{"compound": "W2Ru3Ag3", "space_group": "Amm2", "method": "PBEsol+DMFT", "maximum long-time d-shell magnetic moment in the paramagnetic phase [μB]": 0.096, "maximum instantaneous local moment of a d shell [μB]": 1.543, "ratio of the quasiparticle effective mass to the band mass": 1.083}
{"compound": "Fe₅Co₄Ni", "space_group": "P4/m", "method": "PBEsol+DMFT", "maximum long-time d-shell magnetic moment in the paramagnetic phase [μB]": 2.301, "maximum instantaneous local moment of a d shell [μB]": 2.606}
{"compound": "LaCr₂Si₂", "space_group": "I4/mmm", "method": "PBEsol+DMFT", "remark": "not the ground state", "maximum long-time d-shell magnetic moment in the paramagnetic phase [μB]": 2.314, "maximum instantaneous local moment of a d shell [μB]": 2.947}
{"compound": "MoWPt₄", "space_group": "P6/mmm", "method": "PBEsol+DMFT", "maximum long-time d-shell magnetic moment in the paramagnetic phase [μB]": 0.064, "maximum instantaneous local moment of a d shell [μB]": 1.785, "ratio of the quasiparticle effective mass to the band mass": 1.031}
{"compound": "Pd3TeSe5", "space_group": "P3m1", "system": "on the lattice of Pt3TeSe5", "method": "PBEsol+DMFT", "maximum long-time d-shell magnetic moment in the paramagnetic phase [μB]": 0.047, "maximum instantaneous local moment of a d shell [μB]": 0.960, "ratio of the quasiparticle effective mass to the band mass": 1.034}
{"compound": "Mn₃Pt", "space_group": "P4̄m2", "method": "PBEsol+DMFT", "maximum long-time d-shell magnetic moment in the paramagnetic phase [μB]": 2.945, "maximum instantaneous local moment of a d shell [μB]": 3.278}
{"compound": "Ca₂Co₃Ag", "space_group": "R3̄m", "method": "PBEsol+DMFT", "maximum long-time d-shell magnetic moment in the paramagnetic phase [μB]": 0.813, "maximum instantaneous local moment of a d shell [μB]": 1.539, "ratio of the quasiparticle effective mass to the band mass": 2.882}
{"compound": "orthorhombic NiGe", "space_group": "Pnma", "method": "PBEsol+DMFT", "maximum long-time d-shell magnetic moment in the paramagnetic phase [μB]": 0.038, "maximum instantaneous local moment of a d shell [μB]": 0.985, "ratio of the quasiparticle effective mass to the band mass": 1.157}
{"compound": "IrNiSi", "space_group": "P4/nmm", "system": "neutral Si-on-Ni antisite, simulation box of 24 atoms", "method": "PBEsol+DMFT", "maximum long-time d-shell magnetic moment in the paramagnetic phase [μB]": 0.110, "maximum instantaneous local moment of a d shell [μB]": 0.969}
{"compound": "Cs₄CrSiBr₁₂", "space_group": "R3̄m", "method": "PBEsol+DMFT", "maximum long-time d-shell magnetic moment in the paramagnetic phase [μB]": 3.148, "maximum instantaneous local moment of a d shell [μB]": 3.374}
{"compound": "Ni₃AuSn₂Sb", "space_group": "P1", "method": "PBEsol+DMFT", "maximum long-time d-shell magnetic moment in the paramagnetic phase [μB]": 0.058, "maximum instantaneous local moment of a d shell [μB]": 0.967, "ratio of the quasiparticle effective mass to the band mass": 1.215}
{"compound": "MoCu₃Co₂", "space_group": "P6̄m2", "method": "PBEsol+DMFT", "maximum long-time d-shell magnetic moment in the paramagnetic phase [μB]": 1.072, "maximum instantaneous local moment of a d shell [μB]": 1.741, "ratio of the quasiparticle effective mass to the band mass": 2.759}
{"compound": "PbCa₂CuSi₂O₈", "space_group": "P3̄m1", "method": "PBEsol+DMFT", "maximum long-time d-shell magnetic moment in the paramagnetic phase [μB]": 0.921, "maximum instantaneous local moment of a d shell [μB]": 0.963}
{"compound": "Mg2Fe3Ge", "space_group": "R-3m", "method": "PBEsol+DMFT", "maximum long-time d-shell magnetic moment in the paramagnetic phase [μB]": 1.435, "maximum instantaneous local moment of a d shell [μB]": 2.133, "ratio of the quasiparticle effective mass to the band mass": 3.555}
{"compound": "V₂W₃Sn", "space_group": "Cmmm", "method": "PBEsol+DMFT", "maximum long-time d-shell magnetic moment in the paramagnetic phase [μB]": 0.089, "maximum instantaneous local moment of a d shell [μB]": 1.726, "ratio of the quasiparticle effective mass to the band mass": 1.057}
{"compound": "TaTiCo₄Al₄", "space_group": "Cmmm", "method": "PBEsol+DMFT", "maximum long-time d-shell magnetic moment in the paramagnetic phase [μB]": 0.704, "maximum instantaneous local moment of a d shell [μB]": 1.606, "ratio of the quasiparticle effective mass to the band mass": 2.223}
{"compound": "BaFe₂SbAs", "space_group": "I4mm", "method": "PBEsol+DMFT", "maximum long-time d-shell magnetic moment in the paramagnetic phase [μB]": 0.595, "maximum instantaneous local moment of a d shell [μB]": 1.877, "ratio of the quasiparticle effective mass to the band mass": 1.736}
{"compound": "Mg₆Rh₂Pt", "space_group": "P3̄m1", "method": "PBEsol+DMFT", "maximum long-time d-shell magnetic moment in the paramagnetic phase [μB]": 0.016, "maximum instantaneous local moment of a d shell [μB]": 0.940, "ratio of the quasiparticle effective mass to the band mass": 1.035}
{"compound": "ZrV2O7", "space_group": "Pa-3", "system": "Br substituting for O (next to 1 V), 1 in 28", "method": "PBEsol+DMFT", "maximum long-time d-shell magnetic moment in the paramagnetic phase [μB]": 0.923, "maximum instantaneous local moment of a d shell [μB]": 1.622}
{"compound": "CoPt₂Ni₅", "space_group": "I4/mmm", "system": "[001] axis strained uniaxially by +1.5%", "method": "PBEsol+DMFT", "maximum long-time d-shell magnetic moment in the paramagnetic phase [μB]": 1.573, "maximum instantaneous local moment of a d shell [μB]": 1.855}
{"compound": "Mn₄FeRu₃Ni₄Ga₄", "space_group": "P4̄3m", "system": "[111] axis strained uniaxially by +0.75%", "method": "PBEsol+DMFT", "maximum long-time d-shell magnetic moment in the paramagnetic phase [μB]": 3.369, "maximum instantaneous local moment of a d shell [μB]": 3.571}
{"compound": "Fe₃Ni₅", "space_group": "P4/mmm", "method": "PBEsol+DMFT", "maximum long-time d-shell magnetic moment in the paramagnetic phase [μB]": 2.110, "maximum instantaneous local moment of a d shell [μB]": 2.521}
{"compound": "K₂H₄CoS₂O₁₀", "space_group": "P1̄", "method": "PBEsol+DMFT", "maximum long-time d-shell magnetic moment in the paramagnetic phase [μB]": 2.879, "maximum instantaneous local moment of a d shell [μB]": 2.900}
{"compound": "Cr₂Ga", "space_group": "I4/mcm", "method": "PBEsol+DMFT", "maximum long-time d-shell magnetic moment in the paramagnetic phase [μB]": 0.443, "maximum instantaneous local moment of a d shell [μB]": 2.046, "ratio of the quasiparticle effective mass to the band mass": 1.484}